Calculated properties

Q: What does r²SCAN give for Ca2Zr10Bi2N5 (calcium zirconium bismuth nitride) (space group I-4m2)?
A: The unit cell volume (Z = 2) is 728.1 Å³.